Computed values

r2SCAN+rVV10 predicts that Ba2ScAlSe5 [Cmc21] has an average on-site IFC (Ba) of 75 N/m, an average on-site IFC (Sc) of 112 N/m, an average on-site IFC (Al) of 159 N/m and an average on-site IFC (Se) of 98 N/m.
r2SCAN meta-GGA gives intermetallic ZrMn6Al6 [Imm2, #44] an elastic constant C44 of 83.7 GPa, an elastic constant C55 of 76.0 GPa and an elastic constant C66 of 73.6 GPa.